SrPd$_{2}$B$_{2}$ in No. 70; DFT-r2SCAN; density of states within about 0.2 eV of the Fermi level 0.418 states/eV per atom
Zr3NiRhIrAl3 in P-6; DFT-r2SCAN; field gradient Vzz (Zr) 5.54 ×10²¹ V/m²; field gradient's asymmetry (Zr) 0.41; quadrupole coupling size (Zr) 23.6 MHz; highest NQR line (Zr) 6.86 MHz; field gradient Vzz (Ni) 2.66 ×10²¹ V/m²; field gradient's asymmetry (Ni) 0.00
ScCr$_{2}$Te$_{4}$ in No. 12, (001) surface, d$_{slab}$ = 18.4 Å; DFT-PBEsol; density of states within about 0.2 eV of the Fermi level 0.580 states/eV per atom; spin polarisation near the Fermi level 52.08 %; largest spin moment on one atom 3.437 μB
La2Zn4SnGe3 in P-4m2; DFT-r2SCAN; interband ε2 (3 eV) 19; interband ε2 (5 eV) 6.2
TaNbP$_{2}$ in No. 156; AM05; theoretical band gap 0.00 eV
Y$_{3}$CoSn in No. 11; DFT-r2SCAN; volume 25.8 Å³ per atom
LaMgNiAl in No. 36; DFT-r2SCAN; field gradient Vzz (Al) 1.11 ×10²¹ V/m²; field gradient's asymmetry (Al) 0.01; quadrupole coupling size (Al) 3.92 MHz; highest NQR line (Al) 1.18 MHz
Ag$_{2}$ICl in No. 123; DFT-PBEsol (remark: doubtful: the cell and its end members may not have kept one structure); energy of mixing from AgCl and AgI in the Fm-3m structure 20.93 meV/atom
MnTiVO4 in Cm, -0.8% biaxial strain in the (010) plane; DFT-r2SCAN; magnetic moment 0.37 μB per atom
Fe2Te4O11 in P21/c; r²SCAN+U; electron density of states mass 21 m_e; effective density of conduction states at 300 K 2.4e+21 per cm³; distance to the next conduction band of its spin 0.00 eV; hole mass 3.1 m_e; hole density of states mass 7.0 m_e; effective density of valence states at 300 K 4.7e+20 per cm³
Mg$_{2}$In$_{2}$S$_{5}$ in No. 164; r²SCAN+rVV10 shifted to the HSE06 gap; theoretical onset above band gap 0.33 eV; onset of direct absorption at 10 per μm 3.71 eV; direct absorption at 589 nm 0.00 per μm; efficiency of an ideal solar cell 0.5 μm thick by direct absorption 13.4 %
KCoFe(PO$_{4}$)$_{2}$ in No. 14; r²SCAN+U; quadrupole coupling size (Co) 95.4 MHz; highest NQR line (Co) 20.2 MHz; field gradient Vzz (Fe) 3.50 ×10²¹ V/m²; field gradient's asymmetry (Fe) 0.57
MoNiAs$_{2}$ in No. 194; DFT-r2SCAN; unscreened plasma energy of free electrons 3.31 eV; lowest plasmon 21.45 eV; sunlight absorbed by an opaque piece 48 %; daylight through a 10 nm film 20 %; width of hyperbolic range 0.00 eV; mean interband ε2 from 800 to 2500 nm 26
NbAgAu$_{2}$ in No. 123; DFT-r2SCAN (remark: metallic, and in good metals electrons carry most of the heat); electronic thermal conductivity by Wiedemann Franz at 300 K 49 W/(m K); bulk over shear modulus 3.53; longitudinal sound speed 3.80 km/s; transverse sound speed 1.72 km/s; mean sound speed 1.94 km/s; Debye temperature 223 K; minimum lattice thermal conductivity 0.60 W/(m K)
NiPtSbO$_{6}$ in No. 102; DFT-HSE06; theoretical least direct gap 0.67 eV
PdCrTiO$_{6}$ in No. 102; DFT-r2SCAN; mean Bader charge (Pd) 1.58 e; mean Bader charge (Cr) 2.10 e; mean Bader charge (Ti) 2.37 e; mean Bader charge (O) -1.01 e